First-principles data

Task: estimate the r2SCAN result for ZrO2 [P42/nmc].
Answer: mean linear thermal expansivity at 1000 K 12.4 10⁻⁶/K

Task: estimate the r²SCAN+U result for LuNiO3 [P21/c].
Answer: mean linear thermal expansivity at 1000 K 10.5 10⁻⁶/K and mean linear thermal expansivity at 1300 K 10.6 10⁻⁶/K